Simulation summary

cubic pyrochlore Ta2Ca2O7, (111) surface plane
functional: r2SCAN
remark: may be polar
surface energy γ: 2.23 J/m²

AlZn2La3 [P4/mmm], (110) surface plane, film thickness 7.8 Å
functional: HISS+SOC
remark: doubtful: it includes the strain energy of another functional's geometry
surface energy γ: 0.86 J/m²

Y5Ge3 [P6_3/mcm], (0001) surface plane
functional: r2SCAN
surface energy γ: 1.19 J/m²

GdNi [Cmcm], (010) surface
functional: r2SCAN
surface energy γ: 0.87 J/m²

OsIr2 [P3112], (11-22) surface
functional: r2SCAN+rVV10
surface energy γ: 3.60 J/m²

Mg5SrP4 [P-3m1], (10-10) surface plane, half a plane of Mg2P2 termination above half a plane of Mg2P2 and SrMg
functional: r2SCAN
surface energy γ: 0.89 J/m²

PtCu2Y2Ba3O10 [C2/m], (100) surface plane, YO2 termination above O
functional: r2SCAN
surface energy γ: 1.22 J/m²

LaMg5Ga2 [Amm2], (102) surface
functional: r2SCAN+rVV10
surface energy γ: 0.84 J/m²

CoRuLaB2 [I-4m2], (100) surface plane, film thickness 11.3 Å
functional: r2SCAN
surface energy γ: 2.24 J/m²

HfLa2O5 [P2_1/c], (001) surface plane
functional: r2SCAN
surface energy γ: 1.26 J/m²

Mo5W4Ta [P4/mmm], (101) surface plane, film thickness 12.4 Å
functional: PET-OMAD-S (machine-learned potential)
surface energy γ: 3.74 J/m²

GaZn2RuBa [P4/mmm], (100) surface plane, half a plane of BaZn termination above RuZnGa
functional: r2SCAN
surface energy γ: 1.08 J/m²

Bi2CaO4 [C2/m], (110) surface plane, film thickness 13.3 Å
functional: HSE06
surface energy γ: 0.55 J/m²

ZrTe3 [P2_1/m], (101) surface plane, Te termination above Te and Te
functional: r2SCAN+rVV10
surface energy γ: 0.33 J/m²

Sc2Te [Pnma], (001) surface, ending in half a plane of Sc over Te, Sc, Te, Sc, Sc, Sc, ScTe, ScTe, Sc, Sc, Sc, Te, Sc, Te, 2 Sc and Te
functional: r2SCAN
surface energy γ: 0.98 J/m²

Cu4Ge [I4/m], (231) surface plane
functional: r2SCAN
surface energy γ: 1.22 J/m²

CoGe2 [Cmce], (111) surface plane, spin polarization neglected
functional: PBEsol
surface energy γ: 1.30 J/m²

In4AsP3 [Amm2], (010) surface plane
functional: r2SCAN
surface energy γ: 0.68 J/m²

Hf3S4 [Cmmm], (201) surface plane
functional: r2SCAN
surface energy γ: 0.44 J/m²

CoCr2Ge [F-43m], (110) surface plane, film thickness 8.1 Å
functional: MACE-MPA-0 (machine-learned potential)
surface energy γ: 1.83 J/m²

Zn2HfO4 [C2/m], (20-1) surface, ending in O over Zn
functional: r2SCAN
surface energy γ: 1.17 J/m²

IrSmSb [Pnma], (101) surface plane
functional: r2SCAN+rVV10
surface energy γ: 1.36 J/m²

AuPtScMg [F-43m], (110) surface plane, film thickness 11.5 Å
functional: MS0
remark: doubtful: it includes the strain energy of another functional's geometry
surface energy γ: 1.29 J/m²

TaNbGe [Pnma], (001) surface, 12.7 Å film
functional: BEEF-vdW
remark: doubtful: it includes the strain energy of another functional's geometry
surface energy γ: 2.26 J/m²

La5Ag4Sn [P4/mmm], (110) surface, 10.5 Å film
functional: PET-OMat-S (machine-learned potential)
surface energy γ: 0.61 J/m²

ScGaS3 [P31c], (10-11) surface
functional: r2SCAN+rVV10
remark: perhaps lowered by a distortion
surface energy γ: 0.91 J/m²

V2CdO4 [Fd-3m], (100) surface plane
functional: r2SCAN
surface energy γ: 1.21 J/m²

Pd2Gd2O7 [Fd-3m], (211) surface plane
functional: r2SCAN
remark: may be polar
surface energy γ: 1.91 J/m²

Heusler Rh2CuSn [Fm-3m], (100) surface, ending in half a plane of CuSn over 2 Rh
functional: r2SCAN
surface energy γ: 2.21 J/m²

beta-TeO3, (10-10) surface plane, film thickness 5.7 Å
functional: HISS
remark: doubtful: it includes the strain energy of another functional's geometry
surface energy γ: 1.48 J/m²

AlNi4 [I4/m], (001) surface plane, film thickness 7.1 Å
functional: r2SCAN+rVV10
surface energy γ: 2.80 J/m²

AlAgSi2As4 [I-42m], (100) surface plane
functional: r2SCAN
remark: may be polar
surface energy γ: 0.79 J/m²